Calculated properties

Within DFT-PBEsol, beta1-trinickel silicide is found to have a Voigt-Reuss-Hill Poisson ratio ν_VRH of 0.288, an aggregate compressional wave velocity VP of 6.962 km/s, a polycrystalline transverse sound velocity of 3.799 km/s and a θD from the mean sound velocity of 578.5 K. antifluorite lithium selenide (+1.6% [001] uniaxial strain) was studied in DFT-PBEsol, where its Voigt-Reuss-Hill Poisson ratio ν_VRH equals 0.190, its aggregate compressional wave velocity VP equals 4.884 km/s, its polycrystalline transverse sound velocity equals 3.021 km/s and its θD from the mean sound velocity equals 380.7 K. B20 PdGa was studied in DFT-PBEsol, where its Voigt-Reuss-Hill Poisson ratio ν_VRH equals 0.337, its aggregate compressional wave velocity VP equals 4.822 km/s, its polycrystalline transverse sound velocity equals 2.391 km/s and its θD from the mean sound velocity equals 327.4 K. cubic boron arsenide (space group #216) was studied in DFT-PBE, where its Voigt-Reuss-Hill Poisson ratio ν_VRH equals 0.140, its Vickers hardness (empirical model) equals 18.86 GPa, its aggregate compressional wave velocity VP equals 7.653 km/s, its polycrystalline transverse sound velocity equals 4.951 km/s and its θD from the mean sound velocity equals 671.6 K. As measured, it has a Poisson's ratio of 0.22 (cubic), a microindentation hardness of 19 GPa and a Debye temperature of 800 K (zincblende).